{"formula": "Pmmn CuTe(001) on F-43m SiGe(110)", "xc": "r²SCAN+rVV10 with HSE06 band edges", "remark": "this method failed a lab check: a barrier's change between two metals on one substrate", "Schottky barrier to the conduction band [eV]": 0.59, "Schottky barrier to the valence band [eV]": 0.42}
{"formula": "In in contact with InAs (100)", "xc": "r²SCAN with HSE06 band edges", "remark": "this method failed a lab check: a barrier's change between two contacts on one III–V crystal; this method failed a lab check: a barrier's change between two nitrides or other such compounds on Si or Ge", "Schottky barrier to the conduction band [eV]": -0.329, "Schottky barrier to the valence band [eV]": 0.578}
{"formula": "monolayer HfSe2 on NiSi2(111)", "xc": "r²SCAN+rVV10 with HSE06 band edges", "remark": "this method failed a lab check: a barrier's change between two contacts, against spectra", "Schottky barrier to the conduction band [eV]": 0.285, "Schottky barrier to the valence band [eV]": 0.852}
{"formula": "Pt₃Sn (111)/scheelite-type CaWO₄ (112)", "xc": "r²SCAN+rVV10 with HSE06 band edges", "Schottky barrier to the conduction band [eV]": 1.87}
{"formula": "4H-SiC with an amorphous Ti₀.₇Sm₀.₃O₁.₈₅ overlayer", "xc": "r²SCAN with hybrid band edges", "remark": "a learned potential made the glass; this method failed a lab check: barrier for electrons; 4f levels left out", "conduction band offset (CBO, Ti₀.₇Sm₀.₃O₁.₈₅ relative to 4H-SiC) [eV]": -0.332}
{"formula": "Rh(111) on TiO2-ended SrTiO3(001) (cubic perovskite structure)", "xc": "r²SCAN+rVV10 with HSE06 band edges", "Schottky barrier to the conduction band [eV]": 0.591}
{"formula": "Pmc2₁ InGaN₂ (100) [wurtzite (11-20)] with a P4̄2₁c Pd₄Se (100) overlayer", "xc": "r²SCAN+rVV10 with HSE06 band edges", "remark": "this method failed a lab check: a barrier's change between two metals on one substrate", "Schottky barrier to the conduction band [eV]": 0.739, "Schottky barrier to the valence band [eV]": 0.855}
{"formula": "Er on AlN(000-1)", "xc": "r²SCAN with HSE06 band edges", "remark": "this method failed its lab check; 4f levels left out", "Schottky barrier to the conduction band [eV]": 2.03, "Schottky barrier to the valence band [eV]": 3.57}
{"formula": "Sc(0001) on Mg-ended KMgF3(001) (cubic perovskite structure)", "xc": "r²SCAN+rVV10 with HSE06 band edges", "Schottky barrier to the conduction band [eV]": 2.71}
{"formula": "Pnma CaTiO₃ (100) with a Fd3̄m LaRh₂ (110) overlayer", "xc": "r²SCAN+rVV10 with HSE06 band edges", "remark": "this method failed a lab check: a barrier's change between two metals on one substrate", "Schottky barrier to the conduction band [eV]": 0.20, "Schottky barrier to the valence band [eV]": 3.72}
{"formula": "MnSi in contact with ZnO (0001)", "xc": "r²SCAN with HSE06 band edges", "remark": "this method failed its lab check", "Schottky barrier to the conduction band [eV]": -0.54, "Schottky barrier to the valence band [eV]": 3.04}
{"formula": "I4/mcm CoSn2(110) on P-3m1 BaMg2As2(0001)", "xc": "r²SCAN+rVV10 with HSE06 band edges", "remark": "this method failed a lab check: a barrier's change between two metals on one substrate", "Schottky barrier to the conduction band [eV]": 0.94, "Schottky barrier to the valence band [eV]": 0.63}
{"formula": "TiSi in contact with Si (110)", "xc": "r²SCAN with HSE06 band edges", "remark": "this method failed its lab check", "Schottky barrier to the conduction band [eV]": 0.41, "Schottky barrier to the valence band [eV]": 0.71}
{"formula": "4H SiC (112̄0) with a P6/mmm HfB₂ (112̄0) overlayer", "xc": "r²SCAN+rVV10 with HSE06 band edges", "remark": "this method failed a lab check: a barrier's change between two metals on one substrate", "Schottky barrier to the conduction band [eV]": 0.780, "Schottky barrier to the valence band [eV]": 2.36}
{"formula": "GdSi on GaP(001)", "xc": "r²SCAN with HSE06 band edges", "remark": "this method failed a lab check: a barrier's change between two contacts on one III–V crystal; this method failed a lab check: a barrier's change between two nitrides or other such compounds on Si or Ge; 4f levels left out", "Schottky barrier to the conduction band [eV]": 0.83, "Schottky barrier to the valence band [eV]": 1.40}
{"formula": "ScSi on Si(111), with segregated Se", "xc": "r²SCAN with HSE06 band edges", "remark": "this method failed its lab check", "Schottky barrier to the conduction band [eV]": 0.47, "Schottky barrier to the valence band [eV]": 0.65}
{"formula": "ScCo in contact with AlN (0001̄)", "xc": "r²SCAN with HSE06 band edges", "remark": "this method failed its lab check", "Schottky barrier to the conduction band [eV]": 1.17, "Schottky barrier to the valence band [eV]": 4.43}
{"formula": "TiCr₂ in contact with Ge (100)", "xc": "r²SCAN with HSE06 band edges", "remark": "this method failed its lab check", "Schottky barrier to the conduction band [eV]": 0.50, "Schottky barrier to the valence band [eV]": 0.15}
{"formula": "CuAu (101)/SiO₂ (001) (α-cristobalite type)", "xc": "r²SCAN+rVV10 with HSE06 band edges", "Schottky barrier to the conduction band [eV]": 3.76}
{"formula": "Cmcm BaPdS₂ (010) with an I4/mmm TiAl₃ (112) overlayer", "xc": "r²SCAN+rVV10 with HSE06 band edges", "remark": "this method failed a lab check: a barrier's change between two metals on one substrate", "Schottky barrier to the conduction band [eV]": 0.14, "Schottky barrier to the valence band [eV]": 1.06}
{"formula": "IrSi on Si(001)", "experimental value": "IrSi on Si: Schottky barrier for electrons 0.93 eV, Schottky barrier for holes 0.13 eV (p-type)", "xc": "r²SCAN with HSE06 band edges", "Schottky barrier to the conduction band [eV]": 0.646, "Schottky barrier to the valence band [eV]": 0.473}
{"formula": "ZrW₂ in contact with diamond (111)", "xc": "r²SCAN with HSE06 band edges", "remark": "this method failed its lab check", "Schottky barrier to the conduction band [eV]": 3.98, "Schottky barrier to the valence band [eV]": 1.32}
{"formula": "I4̄ BPO₄ (100) with a P4₁2₁2 Ti₅Si₄ (001) overlayer", "xc": "r²SCAN+rVV10 with HSE06 band edges", "remark": "this method failed a lab check: a barrier's change between two metals on one substrate", "Schottky barrier to the conduction band [eV]": 3.90, "Schottky barrier to the valence band [eV]": 5.73}
{"formula": "ZrIr₃ in contact with 4H-SiC (0001̄)", "xc": "r²SCAN with HSE06 band edges", "remark": "this method failed its lab check", "Schottky barrier to the conduction band [eV]": 1.41, "Schottky barrier to the valence band [eV]": 1.72}
{"formula": "Ni (111)/Pb-terminated tetragonal perovskite-type PbTiO₃ (100)", "xc": "r²SCAN+rVV10 with HSE06 band edges", "Schottky barrier to the conduction band [eV]": 1.24}
{"formula": "RuSb on Si(110)", "xc": "r²SCAN with HSE06 band edges", "remark": "this method failed its lab check", "Schottky barrier to the conduction band [eV]": 0.46, "Schottky barrier to the valence band [eV]": 0.66}
{"formula": "Co (0001)/rock salt-type KCl (110)", "xc": "r²SCAN+rVV10 with HSE06 band edges", "Schottky barrier to the conduction band [eV]": 2.48}
{"formula": "ZrAg in contact with H-terminated diamond (100)", "xc": "r²SCAN with HSE06 band edges", "remark": "this method failed its lab check", "Schottky barrier to the conduction band [eV]": 4.84, "Schottky barrier to the valence band [eV]": 0.45}
{"formula": "W₂B in contact with O-terminated diamond (110)", "xc": "r²SCAN with HSE06 band edges", "remark": "this method failed its lab check", "Schottky barrier to the conduction band [eV]": 3.15, "Schottky barrier to the valence band [eV]": 2.15}
{"formula": "Lu₃Si₅ in contact with AlGaN₂ (0001)", "xc": "r²SCAN with HSE06 band edges", "remark": "this method failed its lab check", "Schottky barrier to the conduction band [eV]": 1.78, "Schottky barrier to the valence band [eV]": 2.41}
{"formula": "Os(0001) on ZnTiO3(0001) (ilmenite structure)", "xc": "r²SCAN+rVV10 with HSE06 band edges", "Schottky barrier to the conduction band [eV]": 2.15}
{"formula": "F4̄3m AlP (100) with a P2₁3 PtAl (100) overlayer", "xc": "r²SCAN+rVV10 with HSE06 band edges", "remark": "this method failed a lab check: a barrier's change between two metals on one substrate", "Schottky barrier to the conduction band [eV]": 1.01, "Schottky barrier to the valence band [eV]": 1.25}